First-principles data

monoclinic TiNbCo2NiAl in No. 12 was studied in r²SCAN, where its unit cell volume (Z = 4) equals 309.3 Å³.

GeAs2Se5 in C2 was studied in r²SCAN+rVV10, where its unit cell volume equals 826.9 Å³ and its number of atoms in the cell equals 32.

Within PET-OMAD-S (machine-learned potential), Ti3Ta3Si4 in Amm2 is found to have a unit cell volume of 301.3 Å³ and a number of formula units Z of 2.

GaAlO3 in R3m was studied in GGA-PBEsol, where its volume of the conventional unit cell (hexagonal axes) equals 143.8 Å³ and its number of atoms in the cell equals 15.

Within SevenNet-0 (machine-learned potential), tetragonal magnesium cadmium selenide (MgCdSe2) in No. 115 is found to have a unit cell volume of 113.6 Å³ and a number of formula units Z of 1.

Within MACE-MPA-0+D3(BJ) (machine-learned potential), trigonal ordered Ga0.5Al0.5N in No. 156 is found to have a volume of the unit cell (4 atoms) of 43.82 Å³.

Within r²SCAN, hexagonal ordered Zr0.5Ti0.5Pt3 in No. 194 is found to have a cell volume V (16 atoms) of 251.4 Å³.

Within r²SCAN, CaCdZnSb2 in P3m1 is found to have a unit cell volume (Z = 1) of 136.6 Å³ and a volume per atom of 27.33 Å³.

rhombohedral rubidium yttrium indium selenide (RbY2InSe4) in No. 166 was studied in r²SCAN+rVV10, where its unit cell volume (hexagonal axes, Z = 3) equals 698.2 Å³.

Within GGA-PBE, hexagonal barium beryllium silicide (BaBeSi) in No. 194 is found to have a conventional cell volume (Z = 2) of 144.9 Å³.

Within GGA-PBEsol, VSnS4 in Imma is found to have a unit cell volume of 498.3 Å³ and a number of formula units Z of 4.

K2Au3Tl in P63/mmc was studied in r²SCAN, where its volume of the conventional unit cell (12 atoms) equals 304.8 Å³.

Within GGA-PBEsol, In2NSb in P3m1 is found to have a volume of the conventional unit cell (12 atoms) of 264.3 Å³.

Ca4Ga in Pbcm was studied in r²SCAN, where its cell volume equals 724.8 Å³, its number of formula units Z equals 4 and its volume per atom equals 36.24 Å³.

Within r²SCAN+rVV10, monoclinic Cs(NH3)2Cl in No. 15 is found to have a unit cell volume (40 atoms) of 524.8 Å³.

NbAu2 in Cmcm was studied in GGA-PBEsol, where its unit cell volume (12 atoms) equals 203.1 Å³.

monoclinic Sc3Se2S2 in No. 12 was studied in N12, where its volume of the conventional unit cell (Z = 2) equals 281.0 Å³ and its volume per atom equals 20.07 Å³.

orthorhombic zirconium tin oxide (ZrSnO4) in No. 51 was studied in rigid-ion Morse (force field), where its unit cell volume (Z = 4) equals 298.0 Å³.

Within GGA-PBEsol, triclinic RbCdBiBr5Cl in No. 1 is found to have a conventional cell volume of 331.6 Å³ and a number of atoms in the cell of 9.

monoclinic ordered Cs0.5K0.5BeCl3 in No. 15 was studied in r²SCAN+rVV10, where its unit-cell volume (40 atoms) equals 1224 Å³ and its volume per atom equals 30.61 Å³.

Within HSE, orthorhombic LiBO2 in No. 26 is found to have a volume of the unit cell of 57.12 Å³ and a number of formula units Z of 2.

Within r²SCAN+SOC, W2GeSi3 in P21/m is found to have a unit cell volume of 165.8 Å³ and a number of atoms in the cell of 12.

Within r²SCAN, orthorhombic intermetallic TaIrCu in No. 44 is found to have a unit cell volume of 87.21 Å³ and a number of formula units Z of 2.

TiRh3 in Pm-3m was studied in LDA, where its unit cell volume equals 53.83 Å³ and its number of formula units Z equals 1.